Formula & Symmetry & Case & Theory & Result \\
\hline
La2Ir3Al9 & #63 & - & r²SCAN, quasi-harmonic to first order & mean linear thermal expansion at 300 K by r2SCAN 8.9 10⁻⁶/K; mean linear thermal expansion from 300 to 1000 K by r2SCAN 9.6 10⁻⁶/K; mean Grüneisen parameter at 300 K by r2SCAN 1.56; thermal pressure coefficient at 300 K by r2SCAN 3.36 MPa/K \\
HgPt4S5 & #13 & - & r²SCAN & electronic permittivity 12.43 \\
Ra2BaUO6 & P21/c & - & r²SCAN & density 7.97 g/cm³; energy above competing phases -15 meV/atom; cohesive energy 5.97 eV/atom \\
CoBe3 & I4/mmm & - & r²SCAN & density 4.29 g/cm³; energy above competing phases 37 meV/atom; cohesive energy 4.22 eV/atom; states at Fermi level 0.25 per eV per atom \\
Si2CSn & Fmm2 & - & PET-OMat-S (machine-learned potential) & lowest optical phonon at the zone centre (negative if imaginary) 142.1 cm⁻¹ \\
PdPtGe2Se2 & #4 & - & LDA & density 9.39 g/cm³ \\
3R-WS2 & #160 & 2D slab, 1 ML & PET-OMAD-S+D3(BJ) (machine-learned potential) & cleavage energy 0.92 J/m2 \\
YAlTe3 & #160 & - & optB86b-vdW & density 4.94 g/cm³; energy above competing phases 42 meV/atom \\